Computed values

Y3MnAu5 in R-3 | r2SCAN (remark: the magnetic order is undecided) | total magnetic moment: 0.00 μB per formula unit
CdMgSeTe in No. 160 | r2SCAN+rVV10 | total magnetic moment: 0.00 μB per formula unit
F2MoO8P2W in No. 2 | HSE06 (remark: another spin order may be lower) | total magnetic moment: 1.50 μB per formula unit
LiMoO3 in No. 161 | r2SCAN | total magnetic moment: 0.00 μB per formula unit
CGaNb3 in No. 221 | r2SCAN | total magnetic moment: 1.33 μB per formula unit
CoMnSi in No. 62 | BLYP | total magnetic moment: 3.21 μB per formula unit
O6Pr2TiZn in No. 225 | PBEsol+U (remark: another spin order may be lower) | total magnetic moment: 4.0 μB per formula unit
CoO7Si2Sr2 in No. 136 | r2SCAN+U | total magnetic moment: 0.00 μB per formula unit
NiGe2F6 in C2/m | revPBE0 (remark: another spin order may be lower) | total magnetic moment: 2.00 μB per formula unit
Bi2Na7 in No. 224 | PBE | total magnetic moment: 0.00 μB per formula unit
Mn4FeH in I4/mmm | r2SCAN (remark: the magnetic order is undecided) | total magnetic moment: 3.05 μB per formula unit
Ni2Pd3Ti3 in No. 71 | r2SCAN | total magnetic moment: 0.00 μB per formula unit
LaSbSc in No. 139 | PBE | total magnetic moment: 0.00 μB per formula unit
Cr2F5O in No. 43 | r2SCAN+rVV10 | total magnetic moment: 5.00 μB per formula unit
AsCsGeRh4Si in No. 47 | r2SCAN | total magnetic moment: 0.00 μB per formula unit
PdSi24Ta11 in No. 5 | r2SCAN | total magnetic moment: 0.00 μB per formula unit
clinopyroxene CaGe2O6Zn | r2SCAN | total magnetic moment: 0.00 μB per formula unit
Cr2MoMnO8 in Cm | r2SCAN (remark: another spin order may be lower) | total magnetic moment: 9.0 μB per formula unit
GeLiMgNbO6 in No. 146 | PBEsol | total magnetic moment: 0.00 μB per formula unit
Na2O9SrV3 in No. 14 | r2SCAN+U (remark: the magnetic order is undecided) | total magnetic moment: 1.00 μB per formula unit
Cu3NiO6 in P21 | r2SCAN+U | total magnetic moment: 1.0 μB per formula unit
F6NO2Ru in No. 65 | r2SCAN+D3(BJ) (remark: other calculations of this phase find no net moment) | total magnetic moment: 3.0 μB per formula unit
cattierite (CoS2) | HSE06 | total magnetic moment: 1.00 μB per formula unit
MoN8Ti7 in No. 225 | r2SCAN+rVV10 | total magnetic moment: 0.00 μB per formula unit